Calculated properties

HSE06 gives the (001) facet of cobaltite (CoAsS) (As-terminated, with Co beneath, from the bulk band edges) an E$_{vac}$ − E$_{CBM}$ of 4.62 eV. HSE06 predicts that the (001) surface of VO3 [C2/m] (ending in half a plane of O over half a plane of O and 2 O, from the bulk band edges) has an E$_{vac}$ − E$_{CBM}$ of 6.60 eV. r2SCAN+U gives a (01-12)-oriented ordered W$_{0.5}$Mo$_{0.5}$F$_{3}$ surface [R-3] (terminated by half a plane of F, with 2 F and WMo beneath, from the bulk band edges) an E$_{vac}$ − E$_{CBM}$ of 2.50 eV. HSE06 gives a (021)-oriented BaVN$_{2}$ surface [Cmce] (VN$_{2}$-terminated, with BaV beneath, from the bulk band edges) an E$_{vac}$ − E$_{CBM}$ of 1.90 eV. r²SCAN gives a (001)-oriented SrZnTeO$_{5}$ surface [C2/c] (terminated by half a plane of SrZnO, with 2 O beneath, from the bulk band edges) an E$_{vac}$ − E$_{CBM}$ of 3.45 eV. LDA gives the (010) surface of Ba3NF3 [P21/m] (6.0 Å film) an E$_{vac}$ − E$_{CBM}$ of 1.34 eV. HSE06 predicts that a (01-12)-oriented AlAsO$_{4}$ surface [P3$_{1}$21] (O-terminated, with O beneath, from the bulk band edges) has an E$_{vac}$ − E$_{CBM}$ of 3.12 eV. r²SCAN gives the (101) surface of α-ZnP2 [P43212] (ending in ZnP over P, from the bulk band edges) an E$_{vac}$ − E$_{CBM}$ of 3.89 eV. HSE06 predicts that a (112)-oriented Zr$_{3}$GeO$_{8}$ surface [I-42m] (O-terminated, with O and 2 O beneath, from the bulk band edges) has an E$_{vac}$ − E$_{CBM}$ of 2.43 eV. r2SCAN+rVV10 predicts that a (100)-oriented C$_{8}$H$_{12}$CoN$_{2}$O$_{4}$S surface [Pmc2$_{1}$] (O-terminated, with CoSO$_{2}$ beneath, from the bulk band edges) has an E$_{vac}$ − E$_{CBM}$ of 5.13 eV. HSE06 gives a (100)-oriented BaTm$_{2}$S$_{4}$ surface [Pnma] (Ba-terminated, with S beneath, from the bulk band edges) (remark: 4f levels left out) an E$_{vac}$ − E$_{CBM}$ of 2.21 eV. r2SCAN+D4 gives an atomically thin sheet of SbS$_{2}$ an E$_{vac}$ − E$_{CBM}$ of 3.32 eV. r2SCAN+U predicts that a (110)-oriented Ba$_{3}$VO$_{5}$ surface [I4/mcm] (terminated by 2 O, with Ba$_{2}$V$_{2}$O$_{4}$ beneath, from the bulk band edges) has an E$_{vac}$ − E$_{CBM}$ of 2.45 eV. r2SCAN+U predicts that a (10-1)-oriented BaMn$_{2}$O(PO$_{4}$)$_{2}$ surface [C2] (O-terminated, with O and O beneath, from the bulk band edges) has an E$_{vac}$ − E$_{CBM}$ of 5.63 eV. r²SCAN predicts that a (001)-oriented Cs$_{2}$Li$_{2}$GeO$_{4}$ surface [P-1] (Cs-terminated, with O beneath, from the bulk band edges) has an E$_{vac}$ − E$_{CBM}$ of -1.23 eV. r2SCAN+rVV10 predicts that a (010)-oriented wurtz-kesterite Ag$_{2}$CdSnS$_{4}$ surface (AgCdS$_{2}$-terminated, with SnS beneath, from the bulk band edges) has an E$_{vac}$ − E$_{CBM}$ of 5.12 eV.